Simulation summary

Ti₃Nb₂Pd (space group P4/mmm, no. 123) was studied in r2SCAN, where its Ti 3d PDOS at EF (states/eV/Ti atom) equals 1.00, its Nb 4d PDOS at EF (states/eV/Nb atom) equals 1.09 and its Pd 4d PDOS at EF (states/eV/Pd atom) equals 0.16.
Within vdW-DF-cx+U, Gd₂Zn₂Cu (space group C2/m, no. 12) is found to have a total magnetic moment per atom of 3.0 Bohr magnetons per atom.